First-principles data

Compound & Symmetry & Method & Volume of the conventional unit cell [Å³] & Number of atoms in the cell \\
\hline
orthorhombic AgW5 & No. 65 & r2SCAN+SOC & 194.2 & 12 \\